Task: estimate the r²SCAN+D3(BJ)-ATM result for Rb₆OTe₂ in P3̄m1, No. 164.
Answer: volume of the unit cell 327.8 Å³ and number of formula units Z 1

Task: estimate the r²SCAN+rVV10 result for CuSe in P4/nmm, No. 129.
Answer: unit cell volume (Z = 2) 75.40 Å³

Q: What does vdW-DF3-opt2 give for Cs₂Ta₃Ru₂MoTe₆ in Pm, No. 6?
A: The unit cell volume is 405.7 Å³ and the number of formula units Z is 1.

Q: What does r2SCAN give for La₄Au₃Li in P4/mmm, No. 123?
A: The unit cell volume is 222.3 Å³ and the number of atoms in the cell is 8.

Task: estimate the PET-MAD-S 1.6 (machine-learned potential) result for wurtzite MgS.
Answer: cell volume V (Z = 2) 90.86 Å³

Q: What does r²SCAN+U+rVV10 give for Tl4MnCl6 in P4/mnc?
A: The volume of the unit cell is 609.4 Å³, the number of formula units Z is 2 and the volume per atom is 27.70 Å³.

Q: What does PBEsol give for CdZn3O4 in P3m1?
A: The conventional cell volume is 102.0 Å³ and the number of formula units Z is 1.

Task: estimate the r2SCAN result for FeTa₃S₆ in P6₃22, No. 182.
Answer: unit-cell volume (20 atoms) 355.0 Å³

Q: What does PBE give for Zr₄Si₃Ge in P2/m, No. 10?
A: The unit-cell volume is 148.8 Å³ and the number of formula units Z is 1.

Task: estimate the PBE result for Zr3Fe in Cmcm.
Answer: volume of the conventional unit cell (16 atoms) 319.5 Å³

Q: What does r2SCAN give for Hf₇N₈ in Fm3̄m, No. 225?
A: The cell volume is 729.6 Å³ and the number of atoms in the cell is 60.

Task: estimate the MACE-MPA-0+D3(BJ) (machine-learned potential) result for I-AuBr in I4₁/amd, No. 141.
Answer: unit cell volume (Z = 8) 458.2 Å³